First-principles data

Task: estimate the DFT (r2SCAN) result for V2Os3Si2 [R3m].
Answer: interband absorption onset energy 0.61 eV, solar absorptance α_s (opaque) 45 %, visible light transmittance of a 10 nm film 12 %, hyperbolic bandwidth 0.00 eV and average interband dielectric loss factor ε″ over the 800–2500 nm band 10